compound & space group & case & theory & calculated bandgap [eV] & experiment \\
\hline
AgCuZnSiTe4 & I-4 & - & hybrid DFT (HSE06) & 1.6 & - \\
Sn₂Se₃ & Cc, No. 9 & - & hybrid DFT (HSE06) & 1.3 & - \\
Cs₂KHTe & P4/mmm, No. 123 & - & r²SCAN+rVV10 & 2.0 & - \\
TiTaNbIr & F-43m, No. 216 & -1% (001) biaxial strain & r²SCAN+SOC & 0.0 & - \\
Mn₃V₂O₈ & P-1, No. 2 & - & DFT (r2SCAN) & 0.7 & - \\
RbSrInBr6 & P-31c & - & hybrid DFT (HSE06) & 4.1 & - \\
rutile TiO2 & P42/mnm & +1.8% shear strain between [110] and [001] & LC-ωPBE & 8.8 & unstrained TiO2 (rutile, P42/mnm): band gap = 3.03 eV (bulk) \\
RbNaCdO₂ & C2/m, No. 12 & - & mBJ & 3.1 & - \\
C₁₈H₁₅BrNO₃P & P-1, No. 2 & - & hybrid DFT (HSE06) & 4.8 & - \\
NaBeScTe₃ & Cmcm, No. 63 & - & hybrid DFT (HSE06) & 1.5 & - \\
Na₂WO₄ & I-42m, No. 121 & - & DFT (r2SCAN) & 5.3 & - \\
LaIr₂O₆ & P-31m, No. 162 & - & hybrid DFT (HSE06) & 0.7 & - \\